Computed values

NaSn$_4$P$_3$O$_{12}$ (space group No. 161) by r2SCAN meta-GGA => average net Bader charge per Na atom 0.92 e, average net Bader charge per Sn atom 1.46 e, average net Bader charge per P atom 3.88 e, average net Bader charge per O atom -1.53 e
Te3SeO8 (space group C2) by PET-MAD-S 1.6 (machine-learned potential) => min. optical phonon freq. at Γ (imag. as negative) 46.21 cm⁻¹
Ta3Nb3B4 (space group Amm2) by r2SCAN meta-GGA => Ta 5d projected DOS at the Fermi level (states/eV per Ta atom) 0.26, Nb 4d projected DOS at the Fermi level (states/eV per Nb atom) 0.38, B 2p projected DOS at the Fermi level (states/eV per B atom) 0.081
Th$_2$BiN$_2$ (space group No. 139) by r2SCAN meta-GGA => per-atom electron population of the occupied Bi(6s) states 1.8, occupied Bi 6s band center relative to the Fermi level -10.27 eV, per-atom electron population of the occupied Bi(6p) states 3.6, occupied Bi 6p band center relative to the Fermi level -1.55 eV, per-atom electron population of the occupied Th(6d) states 1.9, occupied Th 6d band center relative to the Fermi level -3.17 eV